ordered MgTe₀.₂₅S₀.₇₅ (Pm3̄m) was studied in HSE06 hybrid DFT, where its calculated band gap equals 2.67 eV.
O6 Tl6 U1 (R3̄) was studied in r2SCAN meta-GGA, where its calculated band gap equals 2.04 eV.
Within r2SCAN+rVV10, Ge1 S4 Sc6 Sn1 (C2/m) (+2% axial strain in the [010] direction) is found to have a calculated band gap of 0.00 eV.
Cs3HSe2O8 (C2/m) was studied in r2SCAN meta-GGA, where its calculated band gap equals 4.83 eV.
In2 O6 Sr3 (I4/mmm) (+0.75% equibiaxial strain in (001)) was studied in HSE06 hybrid DFT, where its calculated band gap equals 2.16 eV.
Cu1 Sc1 Zr4 (P4/mmm) was studied in HSE06 hybrid DFT, where its calculated band gap equals 0.00 eV.
Within HSE06 hybrid DFT, MgTi2O4 (P1) is found to have a calculated band gap of 2.07 eV.
Ca6 In1 Pt2 (Immm) was studied in r2SCAN meta-GGA, where its calculated band gap equals 0.00 eV.
Within HSE06 hybrid DFT, potassium tetrasilicate (K₂Si₄O₉) (P1̄) is found to have a calculated band gap of 6.27 eV.
Within DD-r2SCANH+SOC, Cu1 K1 S1 (Cmcm) is found to have a calculated band gap of 2.02 eV.
Within r2SCAN meta-GGA, the (0001) face of S2 Sc3 (R3̄c) (slab thickness = 5.8 Å) is found to have a calculated band gap of 0.00 eV.
Au1 Cu5 (P4/mmm) was studied in HSE06 hybrid DFT, where its calculated band gap equals 0.00 eV.
Within HSE06 hybrid DFT, Ag1 Al1 As4 Ge2 (I4̄) is found to have a calculated band gap of 0.60 eV.
La1 Pd2 Rh1 Sn3 Y2 (Amm2) was studied in GAM, where its calculated band gap equals 0.00 eV.
Within r2SCAN meta-GGA, Cl1 H3 Na4 (R3̄m) is found to have a calculated band gap of 4.47 eV.
Experimentally, unstrained SiC (6H, P63mc) has a band gap of 3.03 eV (300 K). Within PBE0-1/3, 10H-silicon carbide (P3m1) (-1% axial strain in the [0001] direction) is found to have a calculated band gap of 4.20 eV.